DFT results

DFT (r2SCAN) predicts that a F–vacancy defect pair (F_O–V_N) in Si₂N₂O in Cmc2₁, No. 36 (remark: F_O–v_N can rearrange into a lower defect) has an E(2−/−) - E_VBM of 4.31 eV.

r2SCAN with HSE06 band edges predicts that a substitutional N impurity at the O site (N_O) in Pd₃CaBa₂O₆ in Fmmm, No. 69 (Wyckoff site 16m, x = 0, y = 0.12, z = 0.19) has an E(−/0) - E_VBM of 1.47 eV and an E_CBM - E(−/0) of 1.59 eV.

PBE0 predicts that a C–S defect pair (C_O–S_O) in monoclinic HfO₂ in P2₁/c, No. 14 (remark: the host may rearrange around C_O–S_O(+8); C_O–S_O(+8) may not be converged; C_O–S_O(+6) may not be converged; a level of C_O–S_O may be missing) has an E(6+/8+) - E_VBM of 1.03 eV.

hybrid DFT (HSE06) gives H in an interstitial position (Hᵢ) in Al₂Si₂O₇ in C2/c, No. 15 an E(−/+) - E_VBM of 5.03 eV and an E_CBM - E(−/+) of 2.16 eV.

r2SCAN with HSE06 band edges predicts that a substitutional P impurity at the N site (P_N) in CaN₆ in Fddd, No. 70 (Wyckoff position 16g (0.12, 0.12, 0.5)) has an E(0/+) - E_VBM of 0.85 eV, an E_CBM - E(0/+) of 3.92 eV, an E(−/0) - E_VBM of 2.98 eV, an E_CBM - E(−/0) of 1.79 eV, an E(2−/−) - E_VBM of 3.60 eV and an E_CBM - E(2−/−) of 1.16 eV.

r2SCAN with HSE06 band edges gives a vacancy on the N sublattice (V_N) in CrSr₂N₃ in P-1, No. 2 (2i Wyckoff site with reduced coordinates (0.4, 0.84, 0.91)) an E(0/+) - E_VBM of 1.26 eV and an E_CBM - E(0/+) of 0.70 eV.

r2SCAN with HSE06 band edges predicts that a vacancy on the O sublattice (V_O) in cubic pyrochlore Y₂Ge₂O₇ (Wyckoff site 48f, x = 0.42, y = 0.12, z = 0.12) (remark: further charges may be stable) has an E(0/2+) - E_VBM of 3.42 eV, an E_CBM - E(0/2+) of 1.77 eV, an E(−/0) - E_VBM of 5.02 eV, an E_CBM - E(−/0) of 0.17 eV, an E(2−/−) - E_VBM of 5.15 eV and an E_CBM - E(2−/−) of 0.04 eV.

r2SCAN+rVV10 with HSE06 band edges predicts that a substitutional Fe impurity at the In site (Fe_In) in AlInTe₃ in Cc, No. 9 has an E(−/0) - E_VBM of 0.62 eV and an E_CBM - E(−/0) of 0.98 eV.

DD-RSH-CAM gives a substitutional F impurity at the O site (F_O) in InO in I4/mmm, No. 139 an E(0/+) - E_VBM of 2.32 eV and an E_CBM - E(0/+) of 0.02 eV.

hybrid DFT (HSE06) predicts that a substitutional Se impurity at the P site (Se_P) in YP₅ in P2₁/m, No. 11 (Wyck. 4f, x/a = 0.29, y/b = 0.53, z/c = 0.4) (remark: further charges may be stable) has an E(0/+) - E_VBM of 0.67 eV and an E_CBM - E(0/+) of 0.04 eV.

r2SCAN with HSE06 band edges predicts that a substitutional Si impurity at the Ga site (Si_Ga) in Ga₂Ag₂TeS₃ in C2, No. 5 has an E(0/+) - E_VBM of 1.89 eV, an E_CBM - E(0/+) of 0.02 eV, an E(−/0) - E_VBM of 1.90 eV and an E_CBM - E(−/0) of 0.01 eV.

r2SCAN with HSE06 band edges gives Sr vacancy in SrMgGe in Pnma an E(−/0) - E_VBM of 0.01 eV, an E_CBM - E(−/0) of 0.38 eV, an E(2−/−) - E_VBM of 0.03 eV and an E_CBM - E(2−/−) of 0.36 eV.